Simulation summary

formula; space group; method; result
Fe1 Nb1 O4; Cmmm; PET-OMat-S (machine-learned potential); "conventional cell volume 139.5 Å³; number of atoms in the cell 12"
S2 Sc1 Y1; P4/mmm; DFT-LDA; "conventional cell volume 73.83 Å³; number of atoms in the cell 4"
Ge3 Pb1; P3m1; DFT (PBE); conventional cell volume (4 atoms) 113.1 Å³
Ba2 Mg1 O6 Te1; Fm3̄m; rSCAN; conventional cell volume (Z = 4) 537.2 Å³
Al1 La1 O5 Ti1; C2/c; r2SCAN meta-GGA; conventional cell volume (32 atoms) 400.2 Å³
pyrochlore Dy₂Ti₂O₇; -; r2SCAN meta-GGA; conventional cell volume (Z = 8) 1026 Å³
Hf1 S8 Ti1 Zr2; P4̄2m; DFT (PBEsol); "conventional cell volume 233.2 Å³; number of formula units Z 1; volume per atom 19.43 Å³"
BaSnS2; R-3m; DFT (PBE); "conventional cell volume (hexagonal axes) 355.8 Å³; number of formula units Z 3"
Cu1 Mo1 S4 V1; P2₁/c; r2SCAN meta-GGA; "conventional cell volume 464.8 Å³; number of formula units Z 4"
Au1 Cd1 F5; P1̄; PET-OMat-S+D3(BJ) (machine-learned potential); conventional cell volume (Z = 1) 116.0 Å³
MgHF₃·H₂O; P1; r2SCAN meta-GGA; conventional cell volume (Z = 1) 66.72 Å³
galena (PbS); Fm3̄m; DFT (PBE); conventional cell volume (8 atoms) 216.8 Å³